α-Li₂O by DFT (LDA) -> conventional cell volume 91.05 Å³, number of atoms in the cell 12, volume per atom 7.588 Å³
HfNb₃CN₃ (Pm3̄m, cubic) by DFT-HSE06 -> volume of the conventional unit cell 87.21 Å³, number of atoms in the cell 8
Ti3Cu2In3 (P-62m) by PET-OMat-S (machine-learned potential) -> conventional cell volume 140.7 Å³, number of formula units Z 1, volume per atom 17.59 Å³
rock-salt BaO by B3LYP -> unit cell volume (8 atoms) 175.6 Å³
SrY2Ag2Au (I4mm) by HISS -> unit cell volume 616.1 Å³, number of atoms in the cell 24, volume per atom 25.67 Å³
Pb2In2Se5 (P-3m1) by rev-vdW-DF2 -> unit cell volume (9 atoms) 245.0 Å³
Pb5SnTe6 (P-3m1) by DFT-HSE06 -> unit-cell volume 410.6 Å³, number of atoms in the cell 12
Y-Zr-Ir-Ga compound Y₂ZrIr₄Ga₃ (P4̄m2, tetragonal) by DFT-r2SCAN -> conventional cell volume 188.0 Å³, number of formula units Z 1, volume per atom 18.80 Å³
Sr₂AsI (R3̄m, rhombohedral) by HISS -> conventional cell volume (hexagonal axes, Z = 3) 433.1 Å³
Mg-Ag-In compound MgAg₂In (Fm3̄m, cubic) by PET-OMat-S (machine-learned potential) -> volume of the conventional unit cell (16 atoms) 307.9 Å³, volume per atom 19.24 Å³
vanadium ruthenium gallium silicide (V₄Ru₈Ga₃Si) (Pmmm, orthorhombic) by DFT-r2SCAN -> unit cell volume (16 atoms) 211.9 Å³
ceria (CeO2) (Fm-3m) by PBEsol, at 300 K with vibrations, on the crystal relaxed again in that -> cell volume (Z = 4) 159.2 Å³